First-principles data

PrNiSi2 (Cmcm) was studied in PBEsol, where its volume of the unit cell equals 272.6 Å³, its number of atoms in the cell equals 16 and its volume per atom equals 17.04 Å³.